First-principles data

Q: What does GGA-PBE give for HfSiO4 [P2]?
A: The unit cell volume is 333.2 Å³, the number of formula units Z is 3 and the volume per atom is 18.51 Å³.

Q: What does GGA-PBEsol give for Pb2BiNbO6 [P4/mmm]?
A: The unit cell volume is 149.8 Å³ and the number of atoms in the cell is 10.

Q: What does TPSS give for Ga2Se2Te [I4_1md]?
A: The unit cell volume is 595.8 Å³ and the number of formula units Z is 4.

Task: estimate the r²SCAN result for Fe2Ga5Al [P2_1].
Answer: unit cell volume 247.7 Å³ and number of formula units Z 2

Q: What does r²SCAN give for Pd7Ag5 [Pmm2]?
A: The unit cell volume (12 atoms) is 189.5 Å³ and the volume per atom is 15.79 Å³.

Q: What does PET-OMAD-S (machine-learned potential) give for Cs2HgSnTe4 [I-42m]?
A: The unit cell volume is 603.7 Å³, the number of formula units Z is 2 and the volume per atom is 37.73 Å³.

Q: What does rev-vdW-DF2 give for BaRh2In [R-3m]?
A: The unit cell volume (hexagonal axes) is 306.9 Å³ and the number of atoms in the cell is 12.

Task: estimate the r²SCAN result for K2Mo3Se18 [P21].
Answer: unit cell volume 1295 Å³ and number of atoms in the cell 46

Task: estimate the vdW-DF3-opt2 result for TaZnRhAl [F-43m].
Answer: unit cell volume 240.5 Å³ and number of formula units Z 4

Task: estimate the r2SCAN+rVV10 result for C10H8Cl2Fe [C2/c].
Answer: unit cell volume (Z = 4) 873.6 Å³ and volume per atom 10.40 Å³

Task: estimate the GGA-PBEsol result for GaAlPSb [P3m1].
Answer: unit cell volume 97.08 Å³ and number of formula units Z 1

Q: What does GGA-PBEsol give for ScCoMnGe2 [F222]?
A: The unit cell volume is 296.1 Å³ and the number of formula units Z is 4.

Q: What does BEEF-vdW give for Hf7TiC2N2 [Pmm2]?
A: The unit cell volume is 187.1 Å³ and the number of formula units Z is 1.

Q: What does GGA-PBE give for FeBC [P6_3mc]?
A: The unit cell volume (Z = 2) is 48.04 Å³.

Task: estimate the r2SCAN+D4 result for CeN [Fm-3m].
Answer: unit cell volume (8 atoms) 129.8 Å³

Task: estimate the r²SCAN result for FrYO2 [P6_3/mmc].
Answer: unit cell volume (Z = 2) 154.0 Å³

Task: estimate the rigid-ion Morse (force field) result for rock-salt SrO.
Answer: unit cell volume (Z = 4) 136.2 Å³

Q: What does r²SCAN give for InGaSb2 [P3m1]?
A: The unit cell volume is 128.2 Å³, the number of formula units Z is 1 and the volume per atom is 32.05 Å³.

Task: estimate the r2SCAN+rVV10 result for BaTiN2 [P4/nmm].
Answer: unit cell volume (8 atoms) 126.3 Å³ and volume per atom 15.78 Å³

Q: What does r2SCAN+D3(BJ) give for Ta2AgF12 [P-1]?
A: The unit cell volume (15 atoms) is 211.2 Å³ and the volume per atom is 14.08 Å³.

Q: What does PET-OMAD-S (machine-learned potential) give for NbSi3C4 [R3m]?
A: The unit cell volume (hexagonal axes, 24 atoms) is 270.0 Å³ and the volume per atom is 11.25 Å³.

Q: What does rVV10 give for B2NAs [P-3m1]?
A: The unit cell volume (8 atoms) is 95.41 Å³ and the volume per atom is 11.93 Å³.

Task: estimate the PBE+D3(BJ) result for BiSbSe2Te [R-3m].
Answer: unit cell volume (hexagonal axes) 866.4 Å³, number of formula units Z 6 and volume per atom 28.88 Å³

Task: estimate the GGA-PBEsol result for Y6AsP4Bi [C2/m].
Answer: unit cell volume 565.9 Å³, number of formula units Z 2 and volume per atom 23.58 Å³